First-principles data

Sr3Lu4O9 in R32 | DFT-HSE06 | calculated energy gap 4.7 eV
AlRu$_3$Ti$_4$ in Pmmm | HSE12s+SOC | calculated energy gap 0.0 eV
Bi$_2$Sn$_2$PtSe$_2$ in C2/m | DFT-HSE06 | calculated energy gap 0.0 eV
Pt$_5$Cr$_3$ in P4/mmm | r2SCAN+rVV10 | calculated energy gap 0.0 eV